Computed values

Ag2ZnGeTe4 (space group I-4) was studied in LDA, where its formation energy from the elements equals -0.11 eV/atom. Sc4Sb2PS (space group P2/m) was studied in r²SCAN, where its formation energy from the elements equals -1.48 eV/atom. rhombohedral Ti₂IrN (space group R3̄m) was studied in PET-OMat-S (machine-learned potential), where its formation energy from the elements equals -1.26 eV/atom. rhombohedral LaPd₂Ga (space group R3̄m) was studied in TM, where its formation energy from the elements equals -0.78 eV/atom. trigonal NbWMoSe₆ (space group P3m1) was studied in rVV10, where its formation energy from the elements equals -0.61 eV/atom. tetragonal Fe₂Pd₉Sn (space group P4/mmm) was studied in r²SCAN, where its formation energy from the elements equals -0.26 eV/atom. rhombohedral AlRhO₃ (space group R3c) was studied in HSE, where its formation energy from the elements equals -2.01 eV/atom. Sr2YScPd4Zn4 (space group C2/m) was studied in r²SCAN, where its formation energy from the elements equals -0.65 eV/atom. monoclinic C₄H₁₀F₄GeS₂ (space group P2₁/c) was studied in vdW-DF3-opt1 (remark: doubtful: it includes the strain energy of another functional's geometry), where its formation energy from the elements equals -0.74 eV/atom. tetragonal La₅Au₄Zn (space group P4/mmm) was studied in r²SCAN, where its formation energy from the elements equals -0.74 eV/atom. Within HSE, rhombohedral In₂Ga₂AlAs₅ (space group R3m) (remark: doubtful: it includes the strain energy of another functional's geometry) is found to have a formation energy from the elements of -0.44 eV/atom. Within r²SCAN+rVV10, C15H13Br3N2O3 (space group P-1) is found to have a formation energy from the elements of -0.15 eV/atom. cubic WMoCr₄ (space group F4̄3m) was studied in r²SCAN, where its formation energy from the elements equals 0.29 eV/atom. rhombohedral CsK₂CeCl₆ (space group R3) was studied in GGA-PBEsol, where its formation energy from the elements equals -2.12 eV/atom. Within r²SCAN+rVV10, tetragonal PH₄Cl (space group P4/nmm) is found to have a formation energy from the elements of -0.32 eV/atom. As measured, PH4Cl (phase not stated) has a formation enthalpy of -145.2 kJ/mol, or -0.2508 eV/atom (298.15 K). Ag2ScInS4 (space group I-4) (1 + 1 superlattice) was studied in GGA-PBEsol, where its formation energy from the elements equals -0.76 eV/atom.